First-principles data

Task: estimate the r2SCAN result for orthorhombic Zr$_{2}$S (No. 62).
Answer: convex hull distance ΔE$_{hull}$ 34 meV atom⁻¹, cohesive energy of the solid 5.99 eV per atom, DOS at E$_{F}$ 0.59 per eV per atom, unrenormalized Sommerfeld coefficient γ$_{0}$ 4.14 mJ/(mol K²) and theoretical density 6.38 g/cc

Task: estimate the r2SCAN result for orthorhombic HfNb$_{3}$Ru$_{4}$ (No. 47).
Answer: convex hull distance ΔE$_{hull}$ 80 meV atom⁻¹, cohesive energy of the solid 6.72 eV per atom, DOS at E$_{F}$ 0.98 per eV per atom, unrenormalized Sommerfeld coefficient γ$_{0}$ 18.48 mJ/(mol K²), theoretical density 11.13 g/cc and formation energy per atom including spin-orbit coupling -0.371 eV per atom

Q: What does r2SCAN give for TiTa3Mn2 (P4/mmm)?
A: The convex hull distance ΔE$_{hull}$ is 39 meV atom⁻¹, the cohesive energy of the solid is 5.89 eV per atom, the DOS at E$_{F}$ is 0.58 per eV per atom, the unrenormalized Sommerfeld coefficient γ$_{0}$ is 8.28 mJ/(mol K²), the theoretical density is 12.76 g/cc and the formation energy per atom including spin-orbit coupling is -0.062 eV per atom.

Task: estimate the r2SCAN result for monoclinic Sc$_{6}$SiSe$_{5}$ (No. 12).
Answer: convex hull distance ΔE$_{hull}$ 0.0 meV atom⁻¹, cohesive energy of the solid 5.16 eV per atom, DOS at E$_{F}$ 0.50 per eV per atom, unrenormalized Sommerfeld coefficient γ$_{0}$ 14.3 mJ/(mol K²) and theoretical density 4.67 g/cc

Q: What does r2SCAN give for monoclinic Cs(NO$_{3}$)$_{2}$ (No. 15)?
A: The convex hull distance ΔE$_{hull}$ is 51 meV atom⁻¹, the cohesive energy of the solid is 3.64 eV per atom, the DOS at E$_{F}$ is 0.94 per eV per atom, the unrenormalized Sommerfeld coefficient γ$_{0}$ is 20.07 mJ/(mol K²) and the theoretical density is 2.80 g/cc.

Q: What does r2SCAN give for orthorhombic VCo$_{6}$Al$_{5}$ (No. 65)?
A: The convex hull distance ΔE$_{hull}$ is 13 meV atom⁻¹, the cohesive energy of the solid is 4.74 eV per atom, the DOS at E$_{F}$ is 0.35 per eV per atom, the unrenormalized Sommerfeld coefficient γ$_{0}$ is 9.8 mJ/(mol K²) and the theoretical density is 6.48 g/cc.

Task: estimate the r2SCAN result for tetragonal Ni$_{3}$Ga (No. 139).
Answer: convex hull distance ΔE$_{hull}$ 31 meV atom⁻¹, cohesive energy of the solid 4.45 eV per atom, DOS at E$_{F}$ 1.34 per eV per atom, unrenormalized Sommerfeld coefficient γ$_{0}$ 12.68 mJ/(mol K²) and theoretical density 9.21 g/cc
In experiments on Ni3Ga (Cu3Au type, Pm-3m), the Sommerfeld coefficient is 24 mJ/(mol K²).

Task: estimate the r2SCAN result for trigonal La$_{3}$Ag$_{2}$In (No. 164).
Answer: convex hull distance ΔE$_{hull}$ 16 meV atom⁻¹, cohesive energy of the solid 3.71 eV per atom, DOS at E$_{F}$ 0.81 per eV per atom, unrenormalized Sommerfeld coefficient γ$_{0}$ 11.40 mJ/(mol K²) and theoretical density 7.13 g/cc

Q: What does r2SCAN give for orthorhombic La$_{3}$Au$_{9}$Sn$_{2}$ (No. 71)?
A: The convex hull distance ΔE$_{hull}$ is 60 meV atom⁻¹, the cohesive energy of the solid is 4.15 eV per atom, the DOS at E$_{F}$ is 0.46 per eV per atom, the unrenormalized Sommerfeld coefficient γ$_{0}$ is 15.1 mJ/(mol K²), the theoretical density is 12.75 g/cc and the formation energy per atom including spin-orbit coupling is -0.658 eV per atom.

Task: estimate the r2SCAN result for monoclinic Ni$_{8}$Si$_{2}$As (No. 12).
Answer: convex hull distance ΔE$_{hull}$ 49 meV atom⁻¹, cohesive energy of the solid 4.83 eV per atom, DOS at E$_{F}$ 0.58 per eV per atom, unrenormalized Sommerfeld coefficient γ$_{0}$ 15.0 mJ/(mol K²) and theoretical density 8.16 g/cc

Q: What does r2SCAN give for orthorhombic Sr$_{2}$AgGa (No. 38)?
A: The convex hull distance ΔE$_{hull}$ is 60 meV atom⁻¹, the cohesive energy of the solid is 2.66 eV per atom, the DOS at E$_{F}$ is 0.76 per eV per atom, the unrenormalized Sommerfeld coefficient γ$_{0}$ is 7.20 mJ/(mol K²) and the theoretical density is 4.65 g/cc.

Q: What does r2SCAN give for orthorhombic Pd$_{8}$GaSb$_{2}$ (No. 71)?
A: The convex hull distance ΔE$_{hull}$ is 34 meV atom⁻¹, the cohesive energy of the solid is 4.16 eV per atom, the DOS at E$_{F}$ is 0.31 per eV per atom, the unrenormalized Sommerfeld coefficient γ$_{0}$ is 7.9 mJ/(mol K²), the theoretical density is 10.73 g/cc and the formation energy per atom including spin-orbit coupling is -0.446 eV per atom.

Q: What does r2SCAN+rVV10 give for hexagonal Y$_{6}$CuSb$_{2}$ (No. 189)?
A: The convex hull distance ΔE$_{hull}$ is 0.0 meV atom⁻¹, the cohesive energy of the solid is 4.69 eV per atom, the DOS at E$_{F}$ is 0.64 per eV per atom, the unrenormalized Sommerfeld coefficient γ$_{0}$ is 13.59 mJ/(mol K²), the theoretical density is 5.71 g/cc and the formation energy per atom including spin-orbit coupling is -0.715 eV per atom.

Q: What does r2SCAN give for tetragonal Ca$_{2}$Pt$_{4}$GaSn$_{3}$ (No. 115)?
A: The convex hull distance ΔE$_{hull}$ is 60 meV atom⁻¹, the cohesive energy of the solid is 4.76 eV per atom, the DOS at E$_{F}$ is 0.46 per eV per atom, the unrenormalized Sommerfeld coefficient γ$_{0}$ is 10.9 mJ/(mol K²), the theoretical density is 9.97 g/cc and the formation energy per atom including spin-orbit coupling is -0.784 eV per atom.

Q: What does r2SCAN give for tetragonal VPdPt$_{2}$ (No. 123)?
A: The convex hull distance ΔE$_{hull}$ is 15 meV atom⁻¹, the cohesive energy of the solid is 5.49 eV per atom, the DOS at E$_{F}$ is 0.98 per eV per atom, the unrenormalized Sommerfeld coefficient γ$_{0}$ is 9.24 mJ/(mol K²), the theoretical density is 15.46 g/cc and the formation energy per atom including spin-orbit coupling is -0.444 eV per atom.

Q: What does r2SCAN give for tetragonal Pd$_{15}$AuBi$_{4}$ (No. 123)?
A: The convex hull distance ΔE$_{hull}$ is 5 meV atom⁻¹, the cohesive energy of the solid is 3.92 eV per atom, the DOS at E$_{F}$ is 0.31 per eV per atom, the unrenormalized Sommerfeld coefficient γ$_{0}$ is 14.4 mJ/(mol K²), the theoretical density is 12.92 g/cc and the formation energy per atom including spin-orbit coupling is -0.169 eV per atom.

Task: estimate the r2SCAN result for La2ScIn2 (Immm).
Answer: convex hull distance ΔE$_{hull}$ 60 meV atom⁻¹, cohesive energy of the solid 3.84 eV per atom, DOS at E$_{F}$ 0.90 per eV per atom, unrenormalized Sommerfeld coefficient γ$_{0}$ 10.60 mJ/(mol K²) and theoretical density 5.81 g/cc

Q: What does r2SCAN give for hexagonal Ca$_{5}$Sn$_{3}$ (No. 193)?
A: The convex hull distance ΔE$_{hull}$ is 47 meV atom⁻¹, the cohesive energy of the solid is 3.24 eV per atom, the DOS at E$_{F}$ is 0.76 per eV per atom, the unrenormalized Sommerfeld coefficient γ$_{0}$ is 14.40 mJ/(mol K²), the theoretical density is 3.58 g/cc and the formation energy per atom including spin-orbit coupling is -0.719 eV per atom.

Q: What does r2SCAN give for Zr3AlC (Pm-3m)?
A: The convex hull distance ΔE$_{hull}$ is 79 meV atom⁻¹, the cohesive energy of the solid is 6.26 eV per atom, the DOS at E$_{F}$ is 0.41 per eV per atom, the unrenormalized Sommerfeld coefficient γ$_{0}$ is 4.80 mJ/(mol K²) and the theoretical density is 5.63 g/cc.

Q: What does r2SCAN give for SrAgSn (P-6m2)?
A: The convex hull distance ΔE$_{hull}$ is 20 meV atom⁻¹, the cohesive energy of the solid is 3.20 eV per atom, the DOS at E$_{F}$ is 0.26 per eV per atom, the unrenormalized Sommerfeld coefficient γ$_{0}$ is 1.86 mJ/(mol K²), the theoretical density is 6.28 g/cc and the formation energy per atom including spin-orbit coupling is -0.559 eV per atom.

Q: What does r2SCAN give for orthorhombic MoCoSi (No. 62)?
A: The convex hull distance ΔE$_{hull}$ is 19 meV atom⁻¹, the cohesive energy of the solid is 5.41 eV per atom, the DOS at E$_{F}$ is 0.52 per eV per atom, the unrenormalized Sommerfeld coefficient γ$_{0}$ is 3.66 mJ/(mol K²) and the theoretical density is 8.13 g/cc.

Q: What does r2SCAN give for Hf3CoAl3Ge2 (P-62m)?
A: The convex hull distance ΔE$_{hull}$ is 25 meV atom⁻¹, the cohesive energy of the solid is 5.29 eV per atom, the DOS at E$_{F}$ is 0.37 per eV per atom, the unrenormalized Sommerfeld coefficient γ$_{0}$ is 7.92 mJ/(mol K²), the theoretical density is 9.19 g/cc and the formation energy per atom including spin-orbit coupling is -0.590 eV per atom.

Q: What does r2SCAN give for tetragonal NbMnNi$_{2}$ (No. 123)?
A: The convex hull distance ΔE$_{hull}$ is 101 meV atom⁻¹, the cohesive energy of the solid is 4.90 eV per atom, the DOS at E$_{F}$ is 0.42 per eV per atom, the unrenormalized Sommerfeld coefficient γ$_{0}$ is 3.92 mJ/(mol K²) and the theoretical density is 8.71 g/cc.

Task: estimate the r2SCAN result for orthorhombic EuIrIn$_{4}$ (No. 51).
Answer: convex hull distance ΔE$_{hull}$ 5 meV atom⁻¹, cohesive energy of the solid 3.65 eV per atom, DOS at E$_{F}$ 0.41 per eV per atom, unrenormalized Sommerfeld coefficient γ$_{0}$ 5.76 mJ/(mol K²), theoretical density 9.44 g/cc and formation energy per atom including spin-orbit coupling -0.498 eV per atom